Calculated properties

Task: estimate the r2SCAN result for TaAu3 in Pmmn.
Answer: lowest ω$_{opt}$(Γ) (< 0 if imaginary) 51.49 cm^-1

Q: What does r2SCAN give for cubic Sc$_{2}$NiGa in Fm-3m, cubic?
A: The number of 4p electrons per gallium atom in filled states is 2.8 and the occupied Ga 4p band centre relative to E$_{F}$ is -2.29 eV.

Q: What does r2SCAN give for rhombohedral Sr$_{7}$Sn(BO$_{3}$)$_{6}$ in R-3, rhombohedral (evaluated at temperature T = 300 K)?
A: The median phonon MFP for thermal transport is 9.9 nm, the thermal-conductivity-weighted median phonon group velocity is 2.6 km/s and the median lifetime of heat-carrying phonons is 4.0 ps.

Task: estimate the r2SCAN result for LiAcPd2Ge2 in P-3m1.
Answer: L* value 79, CIELAB a* -8, color parameter b* 21 and CIELAB chroma C* 22

Task: estimate the PBEsol result for V3ReW2P6 in P-31m.
Answer: compression modulus 226 GPa

Q: What does r2SCAN give for $\mathrm{Vac_{C}}^{0}$ in hexagonal TiVGaC in P6$_{3}$mc, hexagonal (carbon chemical potential at its upper limit)?
A: The formation energy is 3.20 eV.

Task: estimate the r2SCAN result for Ni3Ga2As in Pnma.
Answer: net spin moment 0.00 μB/atom

Q: What does r2SCAN give for tetragonal LaPdIn$_{5}$ in P4/mmm, tetragonal?
A: The N(E$_{F}$) is 0.41 per eV per atom.

Q: What does r2SCAN give for the (001) surface of Ba3LaB24 in P4/mmm (ending in half a plane of Ba over B, 4 B, B, Ba, B, 4 B, B and Ba and, on the other side, ending in half a plane of Ba over B, 4 B, B and La)?
A: The γ$_{avg}$ is 2.48 J/m² and the mean direction-averaged surface stress (tensile positive) is 1.1 N/m.

Task: estimate the r2SCAN with HSE06 band edges result for Cr on top of Si(111).
Answer: Schottky barrier Φ$_{n}$ 0.570 eV and Schottky barrier Φ$_{p}$ 0.549 eV
As measured, Cr on Si has a Schottky barrier for electrons of 0.61 eV (thick diode, I-V) and a Schottky barrier for holes of 0.5 eV (thick diode, I-V).

Task: estimate the r2SCAN result for the Cd 3d photoelectron line of cadmium tin phosphide chalcopyrite (reference: cadmium, in space group 194).
Answer: binding energy relative to the valence band maximum 404.43 eV, core-level binding energy shift -0.77 eV, initial-state contribution to the binding energy shift -1.33 eV and BE shift due to core-hole screening 0.56 eV

Q: What does HSE06 give for cubic NbCo$_{4}$Al in F-43m, cubic?
A: The formation energy per atom is 0.28 eV atom⁻¹.

Task: estimate the r2SCAN+U result for trigonal Ag$_{2}$FeInO$_{4}$ in P-3m1, trigonal (evaluated at temperature T = 600 K).
Answer: 50% quantile of the κ$_{L}$-weighted phonon frequency distribution for a 100 nm grain size 98 cm^-1 and 90% quantile of the κ$_{L}$-weighted phonon frequency distribution for a 100 nm grain size 236 cm^-1

Task: estimate the r2SCAN result for rhombohedral Sc$_{4}$AgAu$_{3}$ in R-3m, rhombohedral.
Answer: imaginary dielectric function ε$_{2}$ (interband only) at 3 eV 8.0 and imaginary dielectric function ε$_{2}$ (interband only) at 5 eV 7.4

Task: estimate the r2SCAN result for trigonal TiHfAu in P-3m1, trigonal.
Answer: formation energy per atom -0.19 eV atom⁻¹

Q: What does r2SCAN give for rhombohedral Rb$_{2}$IrNb$_{3}$O$_{12}$ in R-3m, rhombohedral?
A: The mean atomic spin moment of iridium including its induced spin density is 1.98 μB.